Computed values

## brucite (Mg(OH)₂)
r2SCAN+U, scaled to measurement results
energy of Mn²⁺'s emission from r2SCAN+U: 1.61 eV